[PBEsol] GeSiCSn (Pmm2, no. 25): cell volume V = 71.93 Å³, number of formula units Z = 1
[SCAN+rVV10] TaNb3C4 (Pm-3m, no. 221): unit-cell volume (8 atoms) = 88.83 Å³, volume per atom = 11.10 Å³